{"compound": "RhSnF₆", "space_group": "P1̄", "method": "DFT-HSE06", "calculated band gap [eV]": 2.90}
{"compound": "PbBiO₂Cl", "space_group": "Cmcm", "method": "DFT-r2SCAN", "specific heat at constant volume at 298 K [kJ/(kg K)]": 0.230}